Computed values

r²SCAN+rVV10 gives the Mo$_{3}$Ga(110) (Pm$\bar{3}$n)/KLuS$_{2}$(10$\bar{1}$4) (R$\bar{3}$m) interface a shortest distance across of 2.38 Å and an interface dipole of 1.07 eV.
r²SCAN+rVV10 gives the LaMg$_{3}$(100) (Fm$\bar{3}$m)/SrO(100) (Fm$\bar{3}$m) interface a shortest distance across of 2.12 Å and an interface dipole of 2.64 eV.
r²SCAN+rVV10 gives I4/mmm In(101) on I4mm BaSrTi2O6(110) [perovskite (100)] a shortest distance across of 2.37 Å and an interface dipole of -0.138 eV.
r²SCAN+rVV10 predicts that R-3m Sb(0001) on F-43m InAs(111)A has a shortest distance across of 2.99 Å and an interface dipole of -0.07 eV.